Calculations on monoclinic Zr2IrCu [P2_1/m, No. 11] with r2SCAN meta-GGA yield a distance to the convex hull of 0.0 meV/atom, an atomization energy per atom of 6.24 eV/atom, a Fermi-level density of states of 0.51 per eV per atom, a band-structure Sommerfeld coefficient γ_band of 4.76 mJ/(mol K²), a density of 10.09 g cm⁻³ and a formation energy per atom including spin-orbit coupling of -0.640 eV/atom.